Within HSE06, K2InBiI4Br2 [P1] is found to have an E<sub>form</sub> of -1.12 eV/atom. orthorhombic calcium zirconium trioxide [No. 62] was studied in r2SCAN shifted to the HSE06 gap, where its lowest photon energy with direct absorption coefficient α<sub>dir</sub> ≥ 1 μm⁻¹ equals 5.78 eV, its calculated absorption edge offset above E<sub>g</sub> equals 0.14 eV, its lowest photon energy with direct absorption coefficient α<sub>dir</sub> ≥ 10 μm⁻¹ equals 6.00 eV, its linear absorption coefficient (direct transitions, 589 nm) equals 0.00 per μm and its ideal solar conversion efficiency of a 0.5 micron thick PV cell without phonon-assisted absorption equals 0.0 %. Ca<sub>3</sub>Ni<sub>3</sub>O<sub>8</sub>Pd [No. 166] (at T = 600 K) was studied in r2SCAN+U, where its median free path of the heat carriers equals 23 nm, its median speed of heat-carrying phonons equals 3.6 km/s and its median phonon scattering time for heat-carrying modes equals 6.3 ps. diplatinum silicide/AlGaAs<sub>2</sub>(110) was studied in r2SCAN with HSE06 band edges (remark: this method failed a lab check: a barrier's change between two contacts on one III–V crystal; this method failed a lab check: a barrier's change between two nitrides or other such compounds on Si or Ge), where its n-type SBH equals 0.942 eV and its p-type SBH equals 0.798 eV. Within HSE06, a Si monovacancy (V<sub>Si</sub>) in orthorhombic zinc silicon nitride [No. 33] (remark: further charges may be stable) is found to have a (+/0) defect level above the top of the valence band of 1.99 eV, a donor ionization energy (+/0) of 2.84 eV, a (0/3-) defect level above the top of the valence band of 2.15 eV, a (0/3-) defect level below the bottom of the conduction band of 2.68 eV, a (3-/4-) defect level above the top of the valence band of 3.62 eV and a (3-/4-) defect level below the bottom of the conduction band of 1.21 eV. PbSiTe<sub>4</sub>Tl<sub>2</sub> [No. 121] was studied in HSE06, where its calculated band-gap energy equals 1.05 eV. Within PBEsol, ScInAl2O6 [Cm] is found to have a calculated band-gap energy of 3.22 eV. Na on Zn's site next to S on O's site in wurtzite ZnO [P63mc] was studied in r2SCAN (remark: Na_Zn–S_O(+5) can rearrange into a lower defect; the host may rearrange around Na_Zn–S_O(+5); Na_Zn–S_O(+5) may not be converged), where its metastable (5+/4+) defect level above the top of the valence band equals -0.09 eV. cobaltous carbonate [No. 63] was studied in HSE06, where its magnitude of the largest Co magnetic moment within atomic spheres equals 2.65 μB. RhHf7(P2O7)8 [P1] was studied in r2SCAN (remark: the magnetic order is undecided), where its maximum magnetic moment on an individual atom equals 0.51 μB, its magnetization equals 0.01 T and its energy of the lowest non-ferromagnetic order relative to the ferromagnetic state equals 0.0 meV per magnetic atom. The Mg-C pair (Mg<sub>Ga</sub>–C<sub>Ga</sub>) in alpha-gallium mononitride was studied in r2SCAN, where its lowest energy found relative to the nearest-neighbour configuration for defects 4.5 Å apart in charge state 0 equals 0.37 eV. CrMg<sub>2</sub>O<sub>8</sub>Ta<sub>2</sub> [No. 2] was studied in r2SCAN+U, where its calculated minimum direct energy gap equals 1.53 eV and its calculated band gap with SOC equals 1.50 eV. Within r2SCAN, La2Ru5B4 [Fmmm] is found to have a ρλ along the worst axis of 19.2 ×10⁻¹⁶ Ω m². Within r2SCAN+rVV10, CaCl<sub>6</sub>Sn [No. 12] is found to have a mean Bader charge on calcium atoms of 1.62 e, a mean Bader charge on tin atoms of 2.16 e and a mean Bader charge on chlorine atoms of -0.63 e. Within PBEsol, Mg2AuRh [P4/mmm] is found to have an E<sub>form</sub> of -0.54 eV/atom. Within r2SCAN with HSE06 band edges, O vacancy in BiZnO3 [R3] (site 9b at 0.01 0.31 0.88, in equilibrium with the phases into which the crystal would decompose) (remark: further charges may be stable) is found to have a midgap formation energy of 0.87 eV.